First-principles data

GaCu4La [#65]
functional: r2SCAN meta-GGA
lanthanum 5d density of states at the Fermi energy per eV per lanthanum atom: 1.07
lanthanum 4f density of states at the Fermi energy per eV per lanthanum atom: 0.082
copper 3d density of states at the Fermi energy per eV per copper atom: 0.13
gallium 4s density of states at the Fermi energy per eV per gallium atom: 0.049
gallium 4p density of states at the Fermi energy per eV per gallium atom: 0.58

Al3ZnIr4 [#229], spin-orbit: if heavy
functional: the bands' velocities (r²SCAN, with PBEsol's spin-orbit correction)
r2SCAN plasma frequency: 5.35 eV

B4N2PAs [#156], at 6 GPa
functional: PET-OMat-S (machine-learned potential)
minimum optical phonon frequency ω_min at the Γ point (imaginary modes negative): 129.8 1/cm

Ga3Ru2Ni [#65]
functional: r2SCAN meta-GGA
calculated band gap: 0.00 eV

H4PbNCl3 [R3], +2.25% shear strain between [1-100] and [0001]
functional: DD-RSH-CAM
calculated band gap: 4.52 eV

Sb2SeS2 [#12]
functional: HSE06+SOC
thermoelectric power of the undoped crystal at 900 K: -243 μV K⁻¹

As2Cl [#12]
functional: r²SCAN+rVV10
theoretical density: 3.97 g cm⁻³
decomposition energy (negative if stable): 45 meV atom⁻¹
cohesive energy: 2.84 eV per atom

ScCuSrTe3 [#63]
functional: r²SCAN+rVV10 shifted to the HSE06 gap
RI at 589 nm (along a): 3.71
b-axis refractive index at 589 nm: 3.46
index of refraction for c-polarized light (589 nm): 4.23

RhLa5Ge2 [#55]
functional: r2SCAN meta-GGA
elastic stiffness constant C11: 70.6 GPa
elastic stiffness constant C12: 29.6 GPa
elastic stiffness constant C13: 48.6 GPa
elastic stiffness constant C22: 70.3 GPa
elastic stiffness constant C23: 52.6 GPa
elastic stiffness constant C33: 99.6 GPa

CaMnTi2O6 [P42mc]
functional: r²SCAN+U
vibrational contribution to the free energy at 50 K: 65 meV atom⁻¹
vibrational contribution to the free energy at 100 K: 64 meV atom⁻¹
vibrational contribution to the free energy at 200 K: 56 meV atom⁻¹
vibrational contribution to the free energy at 298 K: 41 meV atom⁻¹
vibrational contribution to the free energy at 600 K: -43 meV atom⁻¹
vibrational contribution to the free energy at 1000 K: -209 meV atom⁻¹

Hf2Mn5B4 [Fmmm]
functional: r2SCAN meta-GGA
bare plasma frequency ω_pl: 2.46 eV
v_F,rms: 2.30 ×10⁵ m/s
ρλ: 21.1 ×10⁻¹⁶ Ω m²
ħω_p,min: 1.80 eV
largest principal plasma frequency: 3.20 eV
resistivity–mean free path product along the best axis: 14.1 ×10⁻¹⁶ Ω m²

α-KHF2 [I4/mcm], interstitial Cu
functional: r²SCAN with HSE06 band edges
ZPL of the conduction-band-to-defect transition (initial charge state +2): 5.92 eV
reorganization energy for electron capture by the q = +2 defect: 2.42 eV
⟨ħω⟩ (e⁻ capture, initial q = +2): 105 meV
classical NMP barrier (e⁻ capture, initial charge state +2): 1.27 eV
luminescence band maximum for radiative capture of an electron by the defect with charge +2: 3.51 eV
luminescence band width at room temperature for capture of an electron by the defect with charge +2: 1.21 eV

LaFe2GeP [I4mm]
functional: r2SCAN meta-GGA
site-averaged Fe spin moment (incl. induced contributions): 2.33 μ_B

Sr3YMg4 [P4/mmm]
functional: r2SCAN meta-GGA
Y atomic magnetic moment μ(Y): 0.12 μ_B

Cu2Ge [Fm-3m]
functional: r2SCAN meta-GGA
length of lattice vector a: 5.620 Å
theoretical density: 7.472 g cm⁻³
avg. NN distance r_NN: 2.434 Å

VCuTe2 [#11]
functional: r2SCAN meta-GGA
elastic stiffness constant C44: 35.5 GPa
elastic stiffness constant C55: 35.4 GPa
elastic stiffness constant C66: 33.2 GPa
elastic stiffness constant C15: 10.3 GPa
elastic stiffness constant C25: 2.1 GPa
elastic stiffness constant C35: 5.4 GPa